Calculations on Hf2GaSb3 (P-4m2) with r2SCAN meta-GGA yield an energy above hull of 0.0 meV/atom, a cohesive energy of 4.38 eV/atom, a states at Fermi level of 0.34 per eV per atom, an unenhanced Sommerfeld coefficient of 4.74 mJ/(mol K²), a density of 9.91 g/cm³ and a formation energy with spin-orbit coupling of -0.513 eV/atom.

With r2SCAN meta-GGA, we obtain for Cu10GaAl6 (P-31m) an energy above hull of 86 meV/atom, a cohesive energy of 3.86 eV/atom, a states at Fermi level of 0.20 per eV per atom, an unenhanced Sommerfeld coefficient of 8.2 mJ/(mol K²) and a density of 6.50 g/cm³.

With r2SCAN meta-GGA, we obtain for monoclinic PtRh<sub>2</sub>Mg<sub>8</sub> (C2/m) an energy above hull of 35 meV/atom, a cohesive energy of 3.18 eV/atom, a states at Fermi level of 0.32 per eV per atom, an unenhanced Sommerfeld coefficient of 8.4 mJ/(mol K²), a density of 5.15 g/cm³ and a formation energy with spin-orbit coupling of -0.424 eV/atom.

Calculations on cubic Laves phase Al<sub>2</sub>Tm with r2SCAN meta-GGA yield an energy above hull of 0.0 meV/atom, a states at Fermi level of 0.61 per eV per atom, an unenhanced Sommerfeld coefficient of 4.32 mJ/(mol K²) and a density of 6.35 g/cm³. Experimentally, Al2Tm (Fd-3m) has a density of 6.286 g/cm³ (X-ray density).